r²SCAN predicts that rock-salt HfC (Fm-3m) has a density of states within about 0.2 eV of the Fermi energy of 0.119 states/eV per atom.
GGA-PBE gives a 2D slab of SnSeTe (double layer, interlayer rotation 180°, Te at the Sn top site) a density of states within about 0.2 eV of the Fermi energy of 0.312 states/eV per atom.
GGA-PBE gives β-LiAl (Fd-3m) (-1% biaxial strain in the (001) plane) a density of states within about 0.2 eV of the Fermi energy of 0.176 states/eV per atom, a mean magnitude of the group velocity on the Fermi surface of 5.605 10⁵ m/s, a ħω_p (directional average) of 2.983 eV, a basal-plane Drude plasma energy ħω_p of 2.873 eV, a free-carrier plasma energy in the c direction of 3.190 eV and a (ρλ)_avg over directions of 33.83 10⁻¹⁶ Ω m².
GGA-PBEsol predicts that L12 scandium trialuminide (pressure: 2.5 GPa) has a density of states within about 0.2 eV of the Fermi energy of 0.304 states/eV per atom, a mean magnitude of the group velocity on the Fermi surface of 7.609 10⁵ m/s, a ħω_p (directional average) of 5.821 eV and a (ρλ)_avg over directions of 12.94 10⁻¹⁶ Ω m².
DFT-LDA predicts that Ca2N (dicalcium nitride) (R-3m) has a density of states within about 0.2 eV of the Fermi energy of 0.299 states/eV per atom and a mean magnitude of the group velocity on the Fermi surface of 4.553 10⁵ m/s.
GGA-PBEsol gives the (001) surface of orthorhombic CuS (Cmcm) (5.5 Å film) a density of states within about 0.2 eV of the Fermi energy of 0.735 states/eV per atom.
r2SCAN+SOC gives A15 Zr3Au (Pm-3n) a density of states within about 0.2 eV of the Fermi energy of 0.924 states/eV per atom.
GGA-PBE predicts that YSi2 (yttrium disilicide) (R-3m) has a density of states within about 0.2 eV of the Fermi energy of 0.438 states/eV per atom and a mean magnitude of the group velocity on the Fermi surface of 5.484 10⁵ m/s.
WC gives Ti2HfCN2 (I4/mmm) a density of states within about 0.2 eV of the Fermi energy of 0.366 states/eV per atom.
DFT-LDA gives HfMoN (P3m1) a density of states within about 0.2 eV of the Fermi energy of 0.296 states/eV per atom and a mean magnitude of the group velocity on the Fermi surface of 5.964 10⁵ m/s.
r²SCAN gives CaC6 (Pm-3m) a density of states within about 0.2 eV of the Fermi energy of 0.475 states/eV per atom.
r²SCAN gives cubic titanium dihydride (pressure: 4 GPa) a density of states within about 0.2 eV of the Fermi energy of 0.528 states/eV per atom, a mean magnitude of the group velocity on the Fermi surface of 2.041 10⁵ m/s, a ħω_p (directional average) of 3.063 eV and a (ρλ)_avg over directions of 10.54 10⁻¹⁶ Ω m².
vdW-DF2 predicts that CoAuSb4 (C2/m) (same cell size and shape as CoAuBi4) has a density of states within about 0.2 eV of the Fermi energy of 0.779 states/eV per atom.
GGA-PBE predicts that simple cubic silicon (pressure: 10 GPa) has a density of states within about 0.2 eV of the Fermi energy of 0.403 states/eV per atom, a mean magnitude of the group velocity on the Fermi surface of 13.30 10⁵ m/s, a G_VRH of 29.45 GPa, a polycrystalline Young's modulus (Hill) of 82.68 GPa, an elastic stiffness constant C11 of 305.6 GPa and an elastic stiffness constant C12 of 61.93 GPa. In the lab, Si (Fd-3m) at ambient pressure shows a shear modulus of 63.7 GPa (300 K, sqrt(C44(C11-C12)/2) from single-crystal constants). In the lab, Si (phase not stated) shows a Young's modulus of 164 GPa (polycrystal, indentation modulus, as-grown fluidized-bed granules, nanoindentation).
GGA-PBEsol predicts that NiAs-type lanthanum monoiodide has a density of states within about 0.2 eV of the Fermi energy of 0.552 states/eV per atom, a mean magnitude of the group velocity on the Fermi surface of 3.931 10⁵ m/s, a G_VRH of 35.85 GPa, a polycrystalline Young's modulus (Hill) of 87.50 GPa, an elastic stiffness constant C11 of 83.15 GPa and an elastic stiffness constant C12 of 28.51 GPa.
r²SCAN gives TiWCo6 (P4/mmm) (+2.25% biaxial strain in the (001) plane) a density of states within about 0.2 eV of the Fermi energy of 0.902 states/eV per atom.
PBE+SOC predicts that body-centered cubic rubidium (under biaxial strain of +1.6% in the (001) plane, other dimensions fixed) has a density of states within about 0.2 eV of the Fermi energy of 0.750 states/eV per atom, a mean magnitude of the group velocity on the Fermi surface of 8.300 10⁵ m/s, a ħω_p (directional average) of 4.335 eV, a basal-plane Drude plasma energy ħω_p of 4.336 eV, a free-carrier plasma energy in the c direction of 4.333 eV and a (ρλ)_avg over directions of 22.85 10⁻¹⁶ Ω m². Measurements on unstrained Rb (Im-3m) find a plasma energy of 3.65 eV (from optical plasma edge, core polarisation neglected).
GGA-PBEsol gives Ti3AlC (Pm-3m) (-2.25% biaxial strain in the (001) plane, other dimensions held) a density of states within about 0.2 eV of the Fermi energy of 0.559 states/eV per atom, a ħω_p (directional average) of 3.220 eV, a basal-plane Drude plasma energy ħω_p of 3.114 eV, a free-carrier plasma energy in the c direction of 3.422 eV, a (ρλ)_avg over directions of 15.50 10⁻¹⁶ Ω m² and an ab-plane ρ × λ of 16.45 10⁻¹⁶ Ω m².
vdW-DF2 gives NiSe (P63/mmc) (on the lattice of NiS) a density of states within about 0.2 eV of the Fermi energy of 0.634 states/eV per atom, a mean magnitude of the group velocity on the Fermi surface of 3.709 10⁵ m/s and a maximum site-projected spin moment of 0.000 Bohr magnetons.
GGA-PBE predicts that MoGeC2 (R3m) has a density of states within about 0.2 eV of the Fermi energy of 0.385 states/eV per atom and a mean magnitude of the group velocity on the Fermi surface of 3.131 10⁵ m/s.
vdW-DF-cx predicts that NiAs-type SnCu (P63/mmc) has a density of states within about 0.2 eV of the Fermi energy of 0.320 states/eV per atom and a mean magnitude of the group velocity on the Fermi surface of 11.41 10⁵ m/s.
GGA-PBE gives ordered Ta0.5Nb0.5C (P-6m2) a density of states within about 0.2 eV of the Fermi energy of 0.450 states/eV per atom and a mean magnitude of the group velocity on the Fermi surface of 5.910 10⁵ m/s.
r²SCAN predicts that a (110)-oriented NiRhCuAl surface (Pmm2) (film thickness 8.6 Å) has a density of states within about 0.2 eV of the Fermi energy of 0.809 states/eV per atom.
GGA-PBE predicts that Mn3Sn (P63/mmc) (remark: doubtful) has a density of states within about 0.2 eV of the Fermi energy of 0.838 states/eV per atom and a spin polarization near the Fermi level of 4.69 %.